With r2SCAN, we obtain for cubic YHO in F-43m a mean Bader charge (Y) of 2.16 e, a mean Bader charge (O) of -1.45 e and a mean Bader charge (H) of -0.71 e.

Calculations on C₂₂H₈F₈ in P-1 with r2SCAN+rVV10 yield a mean electron effective mass of 9.10 m_e.

With r2SCAN, we obtain for carbon hopping between interstitial positions in Au a migration barrier (in all three dimensions) of 0.54 eV.

Calculations on Ta8AlGaGe2 in P422 (-1.2% biaxial strain in the (001) plane) with PET-OMAD-S (machine-learned potential) (remark: without LO-TO splitting) yield a highest zone-center phonon frequency of 402 cm-1.

With LDA, we obtain for PbCdSe₂ in P3m1 a hole mass (harmonic mean over directions) of 0.834 m_e.

Calculations on Fe₃B₄ in Immm with r2SCAN yield a bulk modulus of 265 GPa.

Calculations on BaCaPdAl in R3m with r2SCAN+rVV10 yield a shear modulus of 6.4 GPa, a Young's modulus of 17.5 GPa, a Poisson ratio of 0.37, a density of 3.89 g/cm³, a hydrostatic bulk modulus of 22.0 GPa and a universal anisotropy index of 3.4.

With r2SCAN+rVV10, we obtain for BaSr₂CaTe₄ in P2/m (temperature: 600 K) a frequency below which heat is carried (50%) of 43 cm-1 and a frequency below which heat is carried (90%) of 86 cm-1.

With r2SCAN, we obtain for Ti₂NbNi in P4/mmm a permittivity at 633 nm (ε1) of -6.4 and a permittivity at 633 nm (ε2) of 20.

With r2SCAN, we obtain for Pu₂MgGe₂ in P4/mbm a plasma frequency of 1.26 eV, a rms Fermi velocity of 1.23 ×10⁵ m/s, a lowest plasma frequency of 0.72 eV and a highest plasma frequency of 1.46 eV.

With r2SCAN+rVV10, we obtain for K₆InS₄Cl in P6₃mc a volume of 28.3 Å³/atom.

Calculations on BaTiNb₂O₈ in C2/m with r2SCAN yield a mean Bader charge (Ba) of 1.69 e, a mean Bader charge (Ti) of 2.42 e, a mean Bader charge (Nb) of 2.70 e and a mean Bader charge (O) of -1.19 e.

Calculations on C14H4S12 in P-1 (+2.4% biaxial strain in the (010) plane) with r2SCAN+D3(BJ) yield a hole mass (harmonic mean over directions) of 1.841 m_e, an energy relative to the unstrained cell of 2.279 meV/atom and a mean in-plane stress, positive in tension of 0.730 GPa.

With PBEsol+DMFT, we obtain for ScCoFeGe₂ in F222 a largest lasting moment of a d shell in the paramagnet of 0.318 μB, a largest instantaneous moment of a d shell of 1.746 μB and a mass enhancement of the quasiparticles of 1.321.

Calculations on C₈H₁₃CdCl₂N₅O₄ in P-1 with r2SCAN+rVV10 shifted to the HSE06 gap yield an onset of direct absorption at 1 per μm of 4.47 eV, a calculated onset above band gap of 0.02 eV, an onset of direct absorption at 10 per μm of 4.55 eV, a direct absorption at 589 nm of 0.00 per μm and an efficiency of an ideal solar cell 0.5 μm thick by direct absorption of 0.0 %.

With r2SCAN+rVV10, we obtain for Dy4Sb3 in I-43d a shear modulus of 35.8 GPa, a Young's modulus of 92.6 GPa, a Poisson ratio of 0.30, a density of 8.91 g/cm³, a hydrostatic bulk modulus of 75.5 GPa and a universal anisotropy index of 0.25.

Calculations on Al₅Sb₃Po₃ in Pmm2 with r2SCAN shifted to the HSE06 gap with spin–orbit coupling yield a calculated onset above band gap of 0.34 eV, an onset of direct absorption at 10 per μm of 2.14 eV, a direct absorption at 589 nm of 9.0 per μm and an efficiency of an ideal solar cell 0.5 μm thick by direct absorption of 15.3 %.

Calculations on EuPd in Cmcm with r2SCAN (remark: metallic, and in good metals electrons carry most of the heat) yield a bulk over shear modulus of 2.35, a longitudinal sound speed of 3.16 km/s, a transverse sound speed of 1.64 km/s, a mean sound speed of 1.84 km/s, a Debye temperature of 188 K and a minimum lattice thermal conductivity of 0.42 W/(m K).

Calculations on pyrite-type MgSe2 in Pa-3 with r2SCAN yield a formation energy of -0.99 eV/atom.

Calculations on Ba₄YNp₃O₁₂ in C2/m with r2SCAN yield an electron mass (at 18° from c) of 16 m_e, an electron mass (at 18° from the normal to the bc plane) of 24 m_e and an electron mass (along b) of 39 m_e.

With PBEsol, we obtain for TiSiC₂ in P6₃mc a hole mass (harmonic mean over directions) of 0.693 m_e, a shear modulus (Hill average) of 76.40 GPa, a Young's modulus (Hill average) of 201.7 GPa, an elastic constant C11 of 344.6 GPa and an elastic constant C12 of 125.0 GPa.

Calculations on CeH₂CP₂O₆ in C2/m with r2SCAN+U yield a static dielectric constant of 10.0.

With r2SCAN+U, we obtain for KAgPu2Cl8 in P2/m a net magnetic moment of 0.00 μB/atom.

Calculations on Ca₄GeSb in P4/mmm with r2SCAN yield a volume of 32.1 Å³/atom.